{"formula": "hexagonal BaSnGe₃O₉", "sg": "P-6c2", "xc": "r2SCAN", "mean atoms-in-molecules (AIM) charge on Ba [e]": 1.72, "mean atoms-in-molecules (AIM) charge on Sn [e]": 2.67, "mean atoms-in-molecules (AIM) charge on Ge [e]": 2.50, "mean atoms-in-molecules (AIM) charge on O [e]": -1.32}
{"formula": "triclinic C₁₀H₉N₃O₄", "sg": "P-1", "xc": "r2SCAN+rVV10", "occupation n_2p per N atom": 2.8, "mean energy of the filled nitrogen 2p states measured from the valence band edge [eV]": -5.80}
{"formula": "Zr2Cu2SnSiAs2", "sg": "P-4m2", "xc": "r2SCAN", "occupation n_4d per Zr atom": 3.2, "mean energy of the filled zirconium 4d states measured from the Fermi level [eV]": -3.01, "occupation n_3d per Cu atom": 9.7, "mean energy of the filled copper 3d states measured from the Fermi level [eV]": -3.75, "occupation n_5s per Sn atom": 1.2, "mean energy of the filled tin 5s states measured from the Fermi level [eV]": -8.38}
{"formula": "orthorhombic Ba₂ZnAs₂", "sg": "Ibam", "case": "temperature: 300", "xc": "Boltzmann equation in the hybrid HSE06", "direction-averaged lattice thermal conductivity κ_lat at room temperature from the HSE06 phonon BTE [W/mK]": 1.27, "lattice thermal conductivity along the least conductive direction at room temperature (BTE, HSE06) [W/mK]": 1.01, "highest-to-lowest directional ratio of lattice thermal conductivity κ_l at room temperature obtained by solving the BTE with HSE06": 1.54, "mean ratio of phonon linewidth to phonon frequency at room temperature from the Boltzmann equation with HSE06 force constants [%]": 2.82, "relative coherence contribution to the lattice thermal conductivity at room temperature (BTE, HSE06) [%]": 9.83}
{"formula": "monoclinic Na₂ZrSe₃", "sg": "C2/m", "xc": "r2SCAN", "heat of formation [eV atom⁻¹]": -1.55}
{"formula": "Im-3m Nb(110) on P63/mmc Pt2B(10-10)", "xc": "r2SCAN+rVV10", "work of separation W_sep [J/m²]": 4.54, "minimum interfacial distance [Å]": 2.31, "work function of Nb minus that of Pt₂B [eV]": -0.78}
{"formula": "rhombohedral CdIn₄As₄Se(11-20) surface", "sg": "R3m", "case": "top layer CdIn₄As₄Se, then CdIn₄As₄Se, from the bulk band edges", "xc": "r2SCAN+rVV10", "surface electron affinity χ [eV]": 4.98}
{"formula": "TaNiAs", "sg": "Pnma", "xc": "r2SCAN", "heat of formation [eV atom⁻¹]": -0.45}
{"formula": "tetragonal AgCuHgSnTe₄", "sg": "I-4", "xc": "HSE06", "computed largest eigenvalue gap in the neighborhood of the Fermi level [eV]": 0.245, "computed gap between the highest occupied and lowest unoccupied levels [eV]": 0.245}
{"formula": "orthorhombic VCoAl", "sg": "Cmcm", "xc": "r2SCAN", "real part of the dielectric function at 633 nm": -0.79, "imaginary part of the dielectric constant at a wavelength of 633 nm": 22}
{"formula": "hexagonal CrSi₂", "xc": "r2SCAN shifted to the HSE06 gap", "computed onset–gap separation (E_onset − E_gap) [eV]": 0.35, "optical absorption edge at 10 μm⁻¹ (direct transitions only) [eV]": 1.96, "coefficient of direct absorption for 589 nm light [per μm]": 25, "ideal solar cell efficiency η (thickness L = 0.5 μm, direct absorption) [%]": 22.1}
{"formula": "tetragonal Rb₂HgSnTe₄", "sg": "I-42m", "xc": "HSE06 + SOC", "thermopower S (undoped, T = 600 K) [μV K⁻¹]": -481, "thermopower S (undoped, T = 900 K) [μV K⁻¹]": -330}
{"formula": "triclinic AgAu₂F₈", "sg": "P-1", "xc": "r2SCAN+rVV10", "ratio of bulk to shear moduli (K/G)": 3.77, "longitudinal elastic wave velocity (v_l) [km/s]": 2.68, "transverse elastic wave velocity v_t [km/s]": 1.19, "average sound velocity [km/s]": 1.34, "T_D [K]": 165, "minimum lattice thermal conductivity [W/mK]": 0.48}
{"formula": "Sn5Se3Te2", "sg": "C2/m", "case": "at 1.5 GPa", "xc": "mBEEF", "volume per atom [Å3/atom]": 28.0}
{"formula": "rhombohedral Ni₃NbO₆", "sg": "R-3", "xc": "r2SCAN+U", "volume per atom [Å3/atom]": 10.2}
{"formula": "G-phase Hf₆Co₁₆Ge₇", "xc": "r2SCAN", "mean atoms-in-molecules (AIM) charge on Hf [e]": 1.49, "mean atoms-in-molecules (AIM) charge on Co [e]": -0.40, "mean atoms-in-molecules (AIM) charge on Ge [e]": -0.36}